With r2SCAN, we obtain for tetragonal BeZn3O4 in P-4m2, #115 an electron effective mass m* of 0.27 mₑ. With r2SCAN, we obtain for orthorhombic NaPtPaSe3 in Cmcm, #63 an electron effective mass m* of 12.00 mₑ. With r2SCAN, we obtain for PtAuF6 in C2/c an electron effective mass m* of 18.00 mₑ. Calculations on rhombohedral Pb2BiTaO6 in R-3, #148 with r2SCAN yield an electron effective mass m* of 0.72 mₑ. With r2SCAN+U+rVV10, we obtain for orthorhombic C3H9Cl3MnN2O2 in Pca2_1, #29 an electron effective mass m* of 13.00 mₑ. Calculations on SrCuTeO6 in P312 with r2SCAN yield an electron effective mass m* of 7.70 mₑ. Calculations on cubic Zn2TiO4 (zinc orthotitanate) in Fd-3m, #227 with r2SCAN yield an electron effective mass m* of 4.50 mₑ. With r2SCAN+rVV10, we obtain for triclinic Pb2HgCrO6 in P-1, #2 an electron effective mass m* of 3.40 mₑ. With r2SCAN, we obtain for GaBP2 in Pmc21 an electron effective mass m* of 0.31 mₑ. Calculations on monoclinic ordered CsNa1.5Li0.5As0.5P0.5 in Pm, #6 with LDA yield an electron effective mass m* of 0.12 mₑ. Calculations on monoclinic Ba2ZnBiP in P2_1/m, #11 with r2SCAN+rVV10 yield an electron effective mass m* of 0.58 mₑ. Calculations on triclinic C22H18Ag4N4O8 in P-1, #2 with r2SCAN+rVV10 yield an electron effective mass m* of 11.00 mₑ. With HSE06, we obtain for rhombohedral TiPt2S3Se3 in R3, #146 an electron effective mass m* of 1.85 mₑ. Calculations on orthorhombic C4H6N2O in Fdd2, #43 with r2SCAN+rVV10 yield an electron effective mass m* of 6.40 mₑ. Calculations on triclinic Li6Sn2O7 in P-1, #2 with r2SCAN yield an electron effective mass m* of 0.47 mₑ. With r2SCAN+rVV10, we obtain for orthorhombic Cs3US4 in Cmmm, #65 an electron effective mass m* of 13.00 mₑ.